DFT results

Crystal	Symmetry	Theory	Result
hexagonal Hf6FeGe2	No. 189	DFT (r2SCAN)	theoretical band gap with SOC 0.00 eV
rhombohedral Fe3SnGe	No. 166	DFT (r2SCAN)	reflectance at 450 nm 49 %; reflectance at 550 nm 57 %; reflectance at 633 nm 58 %; reflectance at 650 nm 58 %